* 3R-CuAlO₂, -0.5% biaxial strain parallel to (0001): PBEsol (remark: doubtful) lattice thermal conductivity along the c axis at 300 K 75.97 W/(m K); vs lab value: unstrained CuAlO2 (delafossite, R-3m): thermal conductivity = 3.5 W/(m K) (298 K, bulk material)